DFT results

Compound	Space group	Case	Theory	Result
(101̄0)-oriented PdNi₅ surface	No. 164	4.4 Å thick film	DFT-PBEsol	computed energy band gap 0.00 eV
BaHf(AsO4)2	C2/m	holes	HSE06 with spin–orbit coupling	Seebeck coefficient (1e+18 cm⁻³ doping, 900 K) 835 μV/K; Seebeck coefficient (1e+19 cm⁻³ doping, 900 K) 636 μV/K; Seebeck coefficient (1e+20 cm⁻³ doping, 900 K) 438 μV/K; Seebeck coefficient (1e+21 cm⁻³ doping, 900 K) 242 μV/K
YAgTeS	No. 166	-	r2SCAN+rVV10 shifted to the HSE06 gap	computed absorption onset relative to the band gap 0.48 eV; energy at which direct absorption first reaches 10 per micrometre 2.89 eV; α_dir(589 nm) 0.00 per μm; ideal PCE at 0.5 μm absorber thickness (direct transitions only) 6.6 %
Ba₂AlSn₂	No. 72	-	DFT-r2SCAN	average Ba Bader charge 1.23 e; average Al Bader charge 0.81 e; average Sn Bader charge -1.63 e